DFT results

crystal	symmetry	functional	result
B1 Se1	#160	rVV10	volume of the unit cell (hexagonal axes, Z = 6) 200.0 Å³; volume per atom 16.67 Å³
LaS2 (lanthanum sulfide)	#71	MACE-MPA-0+D3(BJ) (machine-learned potential)	volume of the unit cell 307.0 Å³; number of atoms in the cell 12
Li5Mn3O8 (lithium manganese oxide)	#12	r²SCAN+U	volume of the unit cell 271.7 Å³; number of atoms in the cell 32
C8HKN4O2	#14	r²SCAN+rVV10	volume of the unit cell 797.4 Å³; number of atoms in the cell 64; volume per atom 12.46 Å³